a fit to the RPA's screening (on r2SCAN's bands) run on tetragonal GaAl4As5 in I-4 finished: range-separation parameter μ = 1.18 Å⁻¹
r2SCAN+U+rVV10 run on triclinic AgCrF6 in P-1 finished: shear modulus G = 18.7 GPa, Young's modulus = 48.5 GPa, Poisson ratio (ν) = 0.30, theoretical density = 4.59 g cm⁻³, bulk modulus under hydrostatic loading = 38.7 GPa, universal anisotropy factor A_U = 4.9
r2SCAN+rVV10 run on triclinic Ca(BC4N4)2·3H2O in P-1 finished: mean net atomic charge of Ca from Bader analysis = 1.68 e, mean net atomic charge of B from Bader analysis = 2.13 e, mean net atomic charge of C from Bader analysis = 0.59 e, mean net atomic charge of O from Bader analysis = -1.25 e, mean net atomic charge of N from Bader analysis = -1.34 e, mean net atomic charge of H from Bader analysis = 0.62 e
r2SCAN run on AgPdSe2 in R3m finished: E_form = -0.18 eV/atom
r2SCAN run on YPd3Al9 in R32 finished: Y-4d N(E_F) per eV per Y atom = 0.39, Pd-4d N(E_F) per eV per Pd atom = 0.069, Al-3p N(E_F) per eV per Al atom = 0.13
r2SCAN run on Er2(CO3)3 in I213 finished: energy separation between the two highest valence bands = 0.00 eV
r2SCAN run on orthorhombic MgPd4In in Cmmm finished: bare intraband plasma frequency ħω_p = 6.44 eV, smallest eigenvalue of the unscreened plasma frequency tensor = 6.14 eV, localized surface plasmon resonance quality factor −ε_1/ε_2 at 633 nm = 0.65, α_s (opaque sample) = 33 %, visible transmittance T_vis at a film thickness of 10 nm = 38 %, spectral width of the indefinite-permittivity range = 0.00 eV
r2SCAN run on Fe3Co7 in C2/m, (310) surface finished: γ_surf = 2.69 J m-2
r2SCAN run on MgMn4S8 in F-43m finished: Mn-3d N(E_F) per eV per Mn atom = 0.35, S-3p N(E_F) per eV per S atom = 0.31
r2SCAN with spin–orbit coupling run on orthorhombic Mg4Te3S in Pmm2, mobile electrons finished: maximum PF/τ at 300 K = 2.1 ×10¹⁰ W/(m K² s), maximum PF/τ at 600 K = 7.9 ×10¹⁰ W/(m K² s), maximum PF/τ at 900 K = 17 ×10¹⁰ W/(m K² s)
r2SCAN run on monoclinic La8PtIn2 in C2/m finished: imaginary dielectric function ε_2 (interband only) at 3 eV = 10, imaginary dielectric function ε_2 (interband only) at 5 eV = 5.5
r2SCAN run on orthorhombic Ag2Cu3Al8 in Cmmm finished: lattice constant a = 8.237 Å, length of lattice vector b = 12.32 Å, unit-cell edge length c = 4.121 Å
r2SCAN run on melt-quenched amorphous Ta2O5-Al2O3 (39 mol% Al2O3, balance Ta2O5) (remark: a learned potential made the glass) finished: static dielectric constant ε_0 = 13.495
r2SCAN run on orthorhombic ScPSe in Pnma finished: net magnetic moment μ = 0.00 μ_B/atom
r2SCAN run on cubic RbMgF3 finished: one-dimensional root-mean-square displacement of fluorine at 0 K = 6.2 pm, one-dimensional root-mean-square displacement of fluorine at 300 K = 9.5 pm, one-dimensional root-mean-square displacement of magnesium at 0 K = 5.0 pm, one-dimensional root-mean-square displacement of magnesium at 300 K = 7.6 pm, one-dimensional root-mean-square displacement of rubidium at 0 K = 4.4 pm, one-dimensional root-mean-square displacement of rubidium at 300 K = 9.3 pm
r2SCAN run on monoclinic MgZnSi2O6 in C2/c finished: electron effective mass for density of states calculations = 0.48 m0, CB effective density of states at 300 K = 8.3e+18 cm^-3, ΔE to next CB = 2.36 eV, m_h* = 7.9 m0, DOS effective mass m*_DOS (holes) = 11 m0, effective DOS N_v (T = 300 K) = 9e+20 cm^-3
PBEsol run on rhombohedral AgMnSe2 in R3m (remark: not the ground state; without LO-TO splitting) finished: highest optical phonon frequency at Γ = 251 1/cm
rVV10 run on VSn3S7Se in P3m1, -1% biaxial strain in the (0001) plane finished: lattice constant a = 3.650 Å, unit-cell edge length c = 23.37 Å, theoretical density = 4.376 g cm⁻³, average nearest-neighbor distance = 2.574 Å, distance from tin to the closest atom in its first coordination shell = 2.596 Å, longest center-to-vertex distance in the Sn coordination polyhedron = 2.705 Å
HSE06 run on orthorhombic Sn2Si2CGe3 in Amm2 finished: lowest Γ-point phonon frequency excluding acoustic modes (imaginary reported as negative) = 49.35 1/cm
r2SCAN+U run on CaNiSiO4·H2O in Cc finished: energy above hull (E_hull) = 44 meV atom⁻¹, theoretical density = 3.27 g cm⁻³
r2SCAN with spin–orbit coupling run on tetragonal SmOBr in P4/nmm, hole carriers finished: Seebeck coefficient S at T = 300 K and doping concentration 1e+18 cm⁻³ = 627 μV/K, Seebeck coefficient S at T = 300 K and doping concentration 1e+19 cm⁻³ = 430 μV/K, Seebeck coefficient S at T = 300 K and doping concentration 1e+20 cm⁻³ = 241 μV/K, Seebeck coefficient S at T = 300 K and doping concentration 1e+21 cm⁻³ = 86 μV/K
r2SCAN run on pseudowollastonite (CaSiO3) in C2/c finished: elastic constant C46 = 0.4 GPa
r2SCAN+rVV10 run on rhombohedral RhSb3S8 in R-3m finished: Rh-projected ⟨ω_ph⟩ = 194 1/cm, Sb-projected ⟨ω_ph⟩ = 131 1/cm, S-projected ⟨ω_ph⟩ = 223 1/cm
rVV10 run on hexagonal GaTe in P6_3/mmc finished: lattice constant a = 4.162 Å, unit-cell edge length c = 16.89 Å; vs experiment: a = 4.06, c = 16.96 Å (GaS type)
PET-OMat-S (machine-learned potential) run on HfPdZn2 in F-43m finished: lowest Γ-point phonon frequency excluding acoustic modes (imaginary reported as negative) = 118.5 1/cm
r2SCAN+U run on rhombohedral RbNa2UCl6 in R3 finished: magnetic moment at the U site = 2.72 μ_B
r2SCAN run on trigonal Hf2ZrVN4 in P3m1 finished: E_form = -1.59 eV/atom
r2SCAN+U run on trigonal Mn2AlO6 in P-31m finished: volume = 9.1 A^3/atom
r2SCAN run on orthorhombic V2Ir5Pt in Amm2 finished: nearest-neighbour V–Ir distance = 2.66 Å, minimum Ir–Ir interatomic distance = 2.68 Å, nearest-neighbour Ir–Pt distance = 2.69 Å
r2SCAN with spin–orbit coupling run on orthorhombic SnGe3O8 in Immm, mobile electrons finished: Seebeck coefficient S at T = 900 K and doping concentration 1e+18 cm⁻³ = -458 μV/K, Seebeck coefficient S at T = 900 K and doping concentration 1e+19 cm⁻³ = -265 μV/K, Seebeck coefficient S at T = 900 K and doping concentration 1e+20 cm⁻³ = -102 μV/K
r2SCAN run on monoclinic MgCdO2 in Cm finished: energy above hull (E_hull) = 121 meV atom⁻¹, cohesive energy = 4.11 eV/atom, theoretical density = 5.06 g cm⁻³
r2SCAN run on orthorhombic Ti3Ta2B6 in Cmmm (remark: metallic, and in good metals electrons carry most of the heat) finished: ratio of bulk to shear moduli (K/G) = 1.16, longitudinal sound velocity = 8.15 km/s, transverse elastic wave velocity v_t = 5.16 km/s, average speed of sound = 5.68 km/s, T_D = 779 K, κ_min = 2.2 W/(m·K)